At the r²SCAN level, Tl2PbBr4 (C2/m) shows a unit cell volume of 509.6 Å³ and a number of atoms in the cell of 14.

According to PET-OMAD-S (machine-learned potential), RuLaNaH₆ (#216) has a unit cell volume (Z = 4) of 381.4 Å³.